Calculated properties

We ran PBEsol on Pb4Te3S [Pm-3m] (remark: doubtful) and found that its highest Gamma-point phonon wavenumber of the calculated cell is 95.86 1/cm.

When Sr2ClF3 [Pn-3m] is calculated with vdW-DF-C09, the highest Gamma-point phonon wavenumber of the calculated cell is 312.2 1/cm.

When antifluorite SnMg2 is calculated with PBEsol, the highest Gamma-point phonon wavenumber of the calculated cell is 285.9 1/cm.

When In [R-3m] is calculated with PBEsol, the highest Gamma-point phonon wavenumber of the calculated cell is 141.6 1/cm.

We ran PBEsol on L12 AuPd3 and found that its highest Gamma-point phonon wavenumber of the calculated cell is 209.1 1/cm and its enthalpy of mixing ΔH_mix with respect to pure Fm-3m palladium and Fm-3m gold is -47.21 meV atom⁻¹.

We ran PBEsol on zinc-blende BeS [F-43m] and found that its highest Gamma-point phonon wavenumber of the calculated cell is 574.9 1/cm.

When Ba2Cl3F [Pn-3m] is calculated with PET-OMAD-S (machine-learned potential), the highest Gamma-point phonon wavenumber of the calculated cell is 202.1 1/cm.

When Si-I is calculated with optB88-vdW, the highest Gamma-point phonon wavenumber of the calculated cell is 507.7 1/cm.

We ran PBEsol on the mercury zinc cadmium telluride Hg2ZnCdTe4 [I-42m] and found that its highest Gamma-point phonon wavenumber of the calculated cell is 170.8 1/cm and its mixing energy relative to HgZnTe2 and HgCdTe2 in the P-4m2 structure is -1.536 meV atom⁻¹.

When Al2In2As3Sb [Pm] is calculated with PBEsol, the highest Gamma-point phonon wavenumber of the calculated cell is 336.2 1/cm.

When Ga4PN3 [P-43m] is calculated with PBEsol, the highest Gamma-point phonon wavenumber of the calculated cell is 551.0 1/cm and the mixing energy relative to GaP and GaN in the F-43m structure is 206.6 meV atom⁻¹.

We ran PET-OMat-S (machine-learned potential) on MgAlSi4 [P2/m] and found that its highest Gamma-point phonon wavenumber of the calculated cell is 425.8 1/cm and its mixing energy relative to MgSi2 and AlSi2 in the R-3m structure is 21.46 meV atom⁻¹.